Calculated properties

1. NaFe2F6 (Cm): r²SCAN+rVV10 net moment per formula unit 0.00 μB